Calculated properties

[DFT (r2SCAN)] Ge₂P₂S₆ in P2₁/c: square root of the per-axis mean-square displacement (MSD) of Ge at 298 K = 0.141 Å, square root of the per-axis mean-square displacement (MSD) of P at 298 K = 0.110 Å, square root of the per-axis mean-square displacement (MSD) of S at 298 K = 0.136 Å
[DFT (r2SCAN)] Cs₂PbF₈ in C2/m: F–F nearest-neighbor distance = 1.40 Å, minimum Pb–F interatomic distance = 2.08 Å, minimum Cs–F interatomic distance = 2.90 Å
[r2SCAN+U shifted to the HSE06 gap] Co3NbO8 in Cc: static index of refraction (electronic only) = 2.70, optical permittivity ε_opt = 7.28, refractive index at 589 nm = 3.09, long-wavelength refractive-index anisotropy = 0.255, optical birefringence at 589 nm = 0.430, lowest photon energy with direct absorption coefficient α_dir ≥ 1 μm⁻¹ = 2.28 eV
[DFT (r2SCAN)] AlCr₄S₈ in F4̄3m, at 600 K: median free path of the heat carriers = 18 nm, median group velocity of heat-carrying phonons = 2.9 km s⁻¹, thermal-conductivity-weighted median phonon lifetime = 5.6 ps
[vdW-DF-cx] Pd in Fm-3m: elastic stiffness coefficient c33 = 235 GPa, elastic stiffness coefficient c44 = 76.5 GPa, elastic stiffness coefficient c66 = 76.5 GPa; vs measured: C44 71.2 GPa (fcc, 0 K)
[DFT (r2SCAN)] Mg2Mn5STe6 in R3m, on the lattice of Mg2Zn5STe6: calculated band-gap energy = 0.4 eV
[DFT (r2SCAN)] alpha-MnS: constant-volume specific heat capacity at 298 K = 0.537 J/(g K)
[r2SCAN+rVV10] CdZn₂Be₂Te₅ in C2: theoretical density = 5.59 g/cm3, cohesive energy per atom = 2.98 eV per atom
[DFT (r2SCAN)] TlYBeF6 in P21/m: mh* (2° from a) = 2.0 m₀, hole eff. mass (b direction) = 2.5 m₀, mh* (2° from c*) = 30 m₀
[DFT (r2SCAN)] Mg₄GeP₄ in P4̄3m: magnetization M = 0.0 Bohr magnetons per atom
[DFT (r2SCAN)] Ba₆Mg₂In in Fmmm: principal EFG component Vzz at the In site = -0.52 ×10²¹ V/m², magnitude of CQ(In) = 9.73 MHz
[r2SCAN+rVV10] (WO₃)₀.₄(PbO)₀.₂₂(TeO₂)₀.₃₈ glass (remark: a learned potential made the glass): harmonic cV at 100 K = 0.157 J/(g K), harmonic cV at 150 K = 0.210 J/(g K), harmonic cV at 200 K = 0.248 J/(g K), harmonic cV at 250 K = 0.278 J/(g K), harmonic cV at 300 K = 0.300 J/(g K), harmonic cV at 400 K = 0.330 J/(g K)
[G0W0+BSE] rock-salt KBr: exciton binding energy (lowest direct state) = 0.867 eV, first bright exciton energy EX = 6.525 eV, refractive index at 589 nm including excitonic effects = 1.656; vs measured: exciton binding energy 0.7 eV (tightly bound (Frenkel) exciton), refractive index 1.537 (at 2700 nm)
[r2SCAN+rVV10] melt-quenched amorphous Ta0.64Y0.31Ti0.05Ox (remark: a learned potential made the glass; this method failed its lab check; its conductivities tend to be low): kAF (T = 600 K) = 0.844 W/(m K)
[r2SCAN+rVV10] I4/mmm In(110)/C2/c Al₂Ge₂O₇(110) interface: shortest nearest-neighbour distance across the interface = 2.14 Å, interface dipole Δ = -0.580 eV
[hybrid DFT (HSE06)] Mg₂Hg₃Te₄Se in I4̄m2: cell volume per atom = 33 Å³ per atom
[DFT (PBEsol)] Ni₃Ag₂PtCu₉ in Cm: average of the 12 shortest interatomic distances from the Pt site = 2.634 Å
[HSE06+BSE] NaScAg₂Cl₆ in R3, -0.75% biaxial strain in the (0001) plane: exciton binding energy (lowest direct state) = 1.110 eV, first bright exciton energy EX = 3.265 eV, refractive index at 589 nm including excitonic effects = 1.944
[r2SCAN+rVV10 shifted to the HSE06 gap] Rb₂NpPuSe₄ in P2/m: calculated absorption edge offset above Eg = 0.24 eV, lowest photon energy with direct absorption coefficient α_dir ≥ 10 μm⁻¹ = 2.06 eV, photovoltaic efficiency limit of a 0.5 μm film from direct optical transitions = 23.9 %
[WC] SnGeSi in P1̄: density of states within about 0.4 eV of the Fermi energy = 0.062 states/eV per atom
[DFT (r2SCAN)] ZrTiIn2 in P4/mmm: ε′(633 nm) = 3.1, absorptive part ε2 of the complex permittivity for 633 nm light = 17
[r2SCAN+rVV10 with HSE06 band edges] Ag2SnTeS2 in Imm2, Ag on Sn's site (remark: further charges may be stable): transition level ε(2-/-) measured from the VBM = 0.78 eV, transition level ε(2-/-) measured down from the CBM = 0.16 eV
[r2SCAN + spin-orbit coupling] ScInF₆ in R3̄, negative charge carriers (e⁻): largest ratio of power factor to scattering time at 300 K = 8.3 ×10¹⁰ W/(m K² s), largest ratio of power factor to scattering time at 600 K = 23 ×10¹⁰ W/(m K² s), largest ratio of power factor to scattering time at 900 K = 36 ×10¹⁰ W/(m K² s)
[r2SCAN+rVV10] Ba₆IrO₂ in C2/c: average Bader volume of Ba = 49.3 Å³, average Bader volume of Ir = 47.4 Å³, average Bader volume of O = 20.2 Å³
[r2SCAN+rVV10] BiGa₃O₆ in P2₁/c: cell volume per atom = 11 Å³ per atom
[LAK] RbMg₄Sb₃ in R3̄m, Bi_Mg center (4-fold site), 1 in 16 (remark: doubtful: it includes the strain energy of another functional's geometry): substitutional energy = 2.1 eV
[DFT (r2SCAN)] ScRh₄ in I4/m: spectral width of the hyperbolic regime = 0.00 eV, interband ε2 averaged over 800–2500 nm = 73
[DFT (r2SCAN)] Ba₂PF in P2₁/c: calculated minimum direct band gap = 1.75 eV
[DFT (r2SCAN)] Sr5Ir3O12 in P-62m: 298 K rms displacement ⟨u_c²⟩^(1/2) of strontium atoms = 0.068 Å, Sr RMS displacement ⊥ c at 298 K = 0.080 Å, 298 K rms displacement ⟨u_c²⟩^(1/2) of iridium atoms = 0.052 Å, Ir RMS displacement ⊥ c at 298 K = 0.060 Å, 298 K rms displacement ⟨u_c²⟩^(1/2) of oxygen atoms = 0.074 Å, O RMS displacement ⊥ c at 298 K = 0.079 Å
[DFT (r2SCAN)] Rb2MgSnTe4 in I-42m: theoretical density = 4.609 g/cm3, average nearest-neighbor distance ⟨dNN⟩ = 3.016 Å, cell parameter a = 8.970 Å, cell parameter along the c axis = 7.382 Å, average bond length from Rb to its 10 closest atoms = 3.791 Å
[DFT (r2SCAN)] ScNbZn₁₇ in R3m: optical absorption per unit volume of a small spherical particle in water between 400 and 700 nm = 8.6 μm²/μm³, optical absorption per unit volume of a small spherical particle in water between 700 and 1350 nm = 4.2 μm²/μm³
[DFT (r2SCAN)] La₂In₈Al in P4/mmm: DOS at EF = 0.42 per eV per atom